Computed values

Formula; Space group; Functional; Lowest optical phonon at the zone centre (negative if imaginary) [cm⁻¹]; Mean lattice thermal conductivity at 300 K [W/(m K)]; Lattice thermal conductivity across the c axis at 300 K [W/(m K)]; Lattice thermal conductivity along the c axis at 300 K [W/(m K)]; Mean lattice thermal conductivity at 300 K with a single isotope of each element [W/(m K)]
MgCdZnS3; P3m1; PET-OMAD-S (machine-learned potential); 41.60; 8.896; 10.22; 6.254; 9.223